Calculated properties

Q: What does r2SCAN give for tetragonal TiTaNb2N4 (P4mm, #99) (on the lattice of HfTaNb2N4)?
A: The average nearest-neighbour interatomic distance is 2.206 Å and the mean bond length between the Ti site and its 6 nearest neighbours is 2.209 Å.

Q: What does r2SCAN give for tetragonal Cs2CaSnO4 (I-4, #82)?
A: The ion-clamped dielectric constant (r²SCAN) is 3.05.